DFT results

According to DFT-PBEsol, Tc2N3F3 (space group C2, no. 5) has a volume per atom of 12 Å^3/atom.

At the an optimally tuned hybrid (PBE-based) level, BaGeN2 (space group Cmce) shows a tuned short-range Fock exchange fraction α of 17.8 % and a spread of the Wannier function used for tuning of 2.02 Å².

According to PET-OMat-S (machine-learned potential), HfCd3 (space group I4/mmm, no. 139) has an E_form of 0.1 eV/atom.

According to DFT-r2SCAN, Pt5SiSb2 (space group I4/mcm, no. 140) has a total magnetic moment per atom of 0.0 Bohr magnetons per atom.

At the DFT-r2SCAN level, RuSi (ruthenium monosilicide) (space group P2_13, no. 198) (on the lattice of FeSi) shows a ⟨dNN⟩ of 2.280 Å and a mean distance d_avg of the 13 nearest atoms from the Ru site of 2.520 Å.

At the WC level, GaAl2NP2 (space group P3m1) shows an E_form of -0.5 eV/atom.

At the DFT-PBEsol level, rock-salt titanium(IV) carbide (at 12 GPa) shows a Poisson's ratio νH in the Hill approximation of 0.229, a polycrystalline longitudinal sound velocity of 10.65 km/s, a transverse sound velocity vt of the polycrystalline aggregate of 6.311 km/s and an elastic-constant Debye temperature TD of 983.0 K. Measurements on TiC (Fm-3m) at ambient pressure find a longitudinal speed of sound of 10.09 km/s (ceramic, 96% dense, pulse-echo ultrasonic), a transverse speed of sound of 6.1 km/s (ceramic, 96% dense, pulse-echo ultrasonic) and a Debye temperature of 845 K (calorimetric). Measurements on TiC (face centered cubic, Fm-3m) at ambient pressure find a Poisson's ratio of 0.19.

According to DFT-PBEsol, AgAl6 (space group R-3, no. 148) has a resistivity ρ at 300 K of 7 μΩ cm.